DFT results

We ran HSE06+D3 on hexagonal Cs3 Sb1 in P6₃/mmc and found that its cell volume V is 363.9 Å³, its number of formula units Z is 2 and its volume per atom is 45.49 Å³.
We ran r2SCAN on cubic Cr4 Nb1 Ti1 in F4̄3m and found that its cell volume V (Z = 4) is 323.8 Å³ and its volume per atom is 13.49 Å³.
We ran r2SCAN on rhombohedral Ga1 N1 in R3m and found that its cell volume V (hexagonal axes) is 343.0 Å³ and its number of formula units Z is 15.
When rhombohedral Al4 Cu1 Ge2 La1 in R3̄m is calculated with PBEsol, the cell volume V (hexagonal axes, 24 atoms) is 467.5 Å³.
We ran r2SCAN on GdCoP in I41md and found that its cell volume V is 206.3 Å³ and its number of formula units Z is 4.
We ran r2SCAN on orthorhombic Pt1 Se4 Y6 in Cmcm and found that its cell volume V is 1096 Å³ and its number of formula units Z is 4.
When trigonal In2 S1 Sn1 Te2 in P3m1 is calculated with PET-MAD-S 1.6 (machine-learned potential), the cell volume V is 171.8 Å³ and the number of atoms in the cell is 6.
When trigonal F6 Ta1 Zn1 in P312 is calculated with r2SCAN+rVV10, the cell volume V (Z = 1) is 99.67 Å³.
We ran PBEsol on monoclinic Au2 Co2 O6 Te1 in C2/m and found that its cell volume V is 296.6 Å³ and its number of atoms in the cell is 22.
We ran r2SCAN on MgCd3Cu2O6 in P3m1 and found that its cell volume V is 162.9 Å³ and its number of formula units Z is 1.
We ran PET-OMAD-S (machine-learned potential) on hexagonal S1 Zn1 in P6₃mc and found that its cell volume V (Z = 20) is 768.8 Å³ and its volume per atom is 19.22 Å³.
When Nb5Si3 in P63/mcm is calculated with r2SCAN, the cell volume V is 259.1 Å³ and the number of formula units Z is 2.
When monoclinic Cl6 F8 Nb1 O2 Te2 V1 in Pm is calculated with r2SCAN+rVV10, the cell volume V is 362.8 Å³, the number of atoms in the cell is 20 and the volume per atom is 18.14 Å³.
When tetragonal Al1 Ti2 Zr3 in P4/mmm is calculated with r2SCAN+SOC, the cell volume V is 120.4 Å³, the number of atoms in the cell is 6 and the volume per atom is 20.07 Å³.
When YSF in P-6m2 is calculated with r2SCAN, the cell volume V (3 atoms) is 50.55 Å³.
When Ir2InB2 in Fddd is calculated with r2SCAN, the cell volume V is 554.0 Å³ and the number of atoms in the cell is 40.
When tetragonal Mg1 Nb2 Ni3 in P4/mmm is calculated with r2SCAN, the cell volume V (Z = 1) is 83.36 Å³.
When orthorhombic Ag1 Bi1 O2 in Pca2₁ is calculated with optB86b-vdW, the cell volume V (16 atoms) is 261.9 Å³.
When monoclinic Cs2 O7 U2 in C2/m is calculated with r2SCAN, the cell volume V is 437.6 Å³, the number of formula units Z is 2 and the volume per atom is 19.89 Å³.
We ran r2SCAN+rVV10 on NaPF6 in P63 and found that its cell volume V (48 atoms) is 671.5 Å³.
We ran r2SCAN on orthorhombic Au1 Ni3 Y4 in Pmm2 and found that its cell volume V (8 atoms) is 168.3 Å³.
We ran LDA on cubic Co1 Cr2 Ge1 in F4̄3m (remark: doubtful) and found that its cell volume V is 179.0 Å³, its number of formula units Z is 4 and its volume per atom is 11.19 Å³.
We ran MACE-MPA-0 (machine-learned potential) on hexagonal In1 Ir2 Y1 in P6₃/mmc and found that its cell volume V is 160.1 Å³ and its number of atoms in the cell is 8.
When La2O3 in Pbcn is calculated with PET-MAD-S 1.6+D3(BJ) (machine-learned potential), the cell volume V (20 atoms) is 339.3 Å³.